Computed values

V3Cr2B6 (Cmmm) | isotropic Eliashberg theory in r2SCAN | superconducting temperature by isotropic Eliashberg theory in r2SCAN 0.6 K
orthorhombic Zr4ZnGa3 (Imm2, orthorhombic) | isotropic Eliashberg theory in r2SCAN | superconducting temperature by isotropic Eliashberg theory in r2SCAN 0.8 K